[r2SCAN] LiZnPO₄·H₂O (space group Pna2₁) (remark: signs depend on the cell's orientation): second-harmonic coefficient (d33) = 0.97 pm/V, second-harmonic coefficient (d31) = -0.43 pm/V, second-harmonic coefficient (d32) = -0.19 pm/V
[r2SCAN] Ni₉Ti₂Sb (space group P4/mmm): states at the Fermi level per eV per atom of its element (Ti 3d) = 0.29, states at the Fermi level per eV per atom of its element (Ni 3d) = 0.33, states at the Fermi level per eV per atom of its element (Sb 5s) = 0.011, states at the Fermi level per eV per atom of its element (Sb 5p) = 0.62
[PBEsol] CsLi₂I₃ (space group P4̄m2), P = 4 GPa: lowest optical phonon at the zone centre (negative if imaginary) = 28.94 cm⁻¹, mean electronic relative permittivity = 3.840, long-wavelength refractive index (mean over directions) = 1.960, birefringence (extraordinary less ordinary index) = 0.003
[r2SCAN] L12 Ir₃Ta (space group Pm3̄m), v_Ta⁰, under tantalum-rich conditions: unrelaxed formation energy = 5.14 eV, change of net moment = 0.0 μB
[r2SCAN] ZnCu₂ (space group Cmmm): absorption of a small sphere in water (400 to 700 nm) = 27 μm²/μm³, absorption of a small sphere in water (700 to 1350 nm) = 0.55 μm²/μm³
[r2SCAN] Zn₅IrTi₆ (space group Cmmm): unscreened plasma energy of free electrons = 2.12 eV, least unscreened plasma energy over polarisations = 1.90 eV, lowest plasmon = 15.50 eV, plasmonic quality −ε1/ε2 at 633 nm = 0.09, sunlight absorbed by an opaque piece = 43 %, daylight through a 10 nm film = 22 %
[r2SCAN + spin-orbit coupling] PdLa₄O₇ (space group C2/m), electrons (remark: The undoped crystal's own electrons and holes change the coefficient by 10 μV/K or more up to 10¹⁸ per cm³ at 600 K and up to 10¹⁹ at 900 K, and the second set's often at heavier doping and lower temperature too. Those values hang on the gap, and on giving electrons and holes the same relaxation time. r2SCAN usually makes a gap too narrow. HSE06 gives these bands a gap of 2.17 eV): Seebeck coefficient at 300 K (doping 1e+18 per cm³) = -540 μV/K, Seebeck coefficient at 300 K (doping 1e+19 per cm³) = -344 μV/K, Seebeck coefficient at 300 K (doping 1e+20 per cm³) = -157 μV/K, Seebeck coefficient at 300 K (doping 1e+21 per cm³) = -35 μV/K
[r2SCAN + spin-orbit coupling] Zn₂BiCsCl₈ (space group R3̄): valence spin splitting = 0.00 meV, valence spin splitting coefficient α = 0.00 eV Å, conduction spin splitting = 0.00 meV, conduction spin splitting coefficient α = 0.00 eV Å